Computed values

* VMo₄ in R-3m: r2SCAN+SOC unit cell volume (hexagonal axes) 227.0 Å³, number of formula units Z 3
* cubic zirconia: r2SCAN+rVV10 unit cell volume 131.2 Å³, number of atoms in the cell 12
* beta-GaSe in P63/mmc: rev-vdW-DF2 unit cell volume 200.2 Å³, number of atoms in the cell 8
* Mg5HgSSe5 in R3: PET-MAD-S 1.6 (machine-learned potential) unit cell volume (hexagonal axes, Z = 3) 945.0 Å³